{"compound": "monoclinic Na2In2B2P4O18H2", "space_group": "P21/c, monoclinic", "method": "r²SCAN", "energy separation between the two highest valence bands [eV]": 0.00}
{"compound": "monoclinic YbCaI4", "space_group": "C2/m, monoclinic", "method": "r2SCAN+rVV10", "energy separation between the two highest valence bands [eV]": 0.00}
{"compound": "Zn2VO4(OH)", "space_group": "Pnma", "method": "r²SCAN", "energy separation between the two highest valence bands [eV]": 0.00}
{"compound": "triclinic C7H5ClN4", "space_group": "P-1, triclinic", "method": "r2SCAN+rVV10", "energy separation between the two highest valence bands [eV]": 0.03}
{"compound": "orthorhombic MgCa4S5", "space_group": "Immm, orthorhombic", "method": "r²SCAN", "energy separation between the two highest valence bands [eV]": 0.00}
{"compound": "PmAlH6", "space_group": "R-3m", "method": "r²SCAN", "energy separation between the two highest valence bands [eV]": 0.03}
{"compound": "monoclinic GaYBa2O5", "space_group": "P21/c, monoclinic", "method": "r²SCAN", "energy separation between the two highest valence bands [eV]": 0.00}
{"compound": "tetragonal HgLiKS2", "space_group": "I-4m2, tetragonal", "method": "r²SCAN", "energy separation between the two highest valence bands [eV]": 0.09}
{"compound": "KDy(SeO4)2", "space_group": "P-3", "method": "r²SCAN", "energy separation between the two highest valence bands [eV]": 0.00}
{"compound": "tetragonal Ni4Hf3As4", "space_group": "I-42m, tetragonal", "method": "r²SCAN", "energy separation between the two highest valence bands [eV]": 0.00}
{"compound": "rhombohedral Al3CoO6", "space_group": "R3, rhombohedral", "method": "r2SCAN+U", "energy separation between the two highest valence bands [eV]": 0.10}
{"compound": "monoclinic K3TmP2O8", "space_group": "P21/m, monoclinic", "method": "r²SCAN", "energy separation between the two highest valence bands [eV]": 0.00}
{"compound": "Rb2ZnBr4", "space_group": "Pnma", "method": "r2SCAN+rVV10", "energy separation between the two highest valence bands [eV]": 0.00}
{"compound": "trigonal Cu2YPrO4", "space_group": "P-3m1, trigonal", "method": "r²SCAN", "energy separation between the two highest valence bands [eV]": 0.00}
{"compound": "monoclinic Tl4S3", "space_group": "P21/c, monoclinic", "method": "r2SCAN+rVV10", "energy separation between the two highest valence bands [eV]": 0.04}
{"compound": "RbLiNd2Mo4O16", "space_group": "C2/c", "method": "r²SCAN", "energy separation between the two highest valence bands [eV]": 0.00}
{"compound": "LaBiSe3", "space_group": "Pnma", "method": "r2SCAN+rVV10", "energy separation between the two highest valence bands [eV]": 0.00}
{"compound": "monoclinic C5H12ClNO", "space_group": "P21/c, monoclinic", "method": "r2SCAN+rVV10", "energy separation between the two highest valence bands [eV]": 0.00}
{"compound": "monoclinic Ag2RbBr2Cl", "space_group": "P21/m, monoclinic", "method": "r2SCAN+rVV10", "energy separation between the two highest valence bands [eV]": 0.02}
{"compound": "trigonal Ba2OBrF", "space_group": "P3m1, trigonal", "method": "r2SCAN+rVV10", "energy separation between the two highest valence bands [eV]": 0.04}
{"compound": "rhombohedral Rb2SrC2O6", "space_group": "R-3m, rhombohedral", "method": "r²SCAN", "energy separation between the two highest valence bands [eV]": 0.03}
{"compound": "monoclinic Er2PmRb3S6", "space_group": "C2/m, monoclinic", "method": "r2SCAN+rVV10", "energy separation between the two highest valence bands [eV]": 0.00}
{"compound": "hexagonal AuRb3Cs2P2", "space_group": "P63/mmc, hexagonal", "method": "r2SCAN+rVV10", "energy separation between the two highest valence bands [eV]": 0.06}
{"compound": "orthorhombic AgNaRb2Br4", "space_group": "Imma, orthorhombic", "method": "r2SCAN+rVV10", "energy separation between the two highest valence bands [eV]": 0.03}
{"compound": "triclinic C27H29NO6S", "space_group": "P1, triclinic", "method": "r2SCAN+rVV10", "energy separation between the two highest valence bands [eV]": 0.65}
{"compound": "LaTiNbO6", "space_group": "Pna21", "method": "r²SCAN", "energy separation between the two highest valence bands [eV]": 0.00}
{"compound": "triclinic Ag10Si3S11", "space_group": "P-1, triclinic", "method": "r²SCAN", "energy separation between the two highest valence bands [eV]": 0.00}
{"compound": "monoclinic As4S4", "space_group": "C2/c, monoclinic", "method": "r2SCAN+rVV10", "energy separation between the two highest valence bands [eV]": 0.10}
{"compound": "RbKTeSe4", "space_group": "Cm", "method": "r2SCAN+rVV10", "energy separation between the two highest valence bands [eV]": 0.47}
{"compound": "monoclinic Al2ZnCl8", "space_group": "C2/m, monoclinic", "method": "r2SCAN+rVV10", "energy separation between the two highest valence bands [eV]": 0.00}
{"compound": "rhombohedral KBrF6", "space_group": "R-3m, rhombohedral", "method": "r²SCAN", "energy separation between the two highest valence bands [eV]": 1.45}
{"compound": "C15H14Cl2N2O2", "space_group": "P-1", "method": "r2SCAN+rVV10", "energy separation between the two highest valence bands [eV]": 0.15}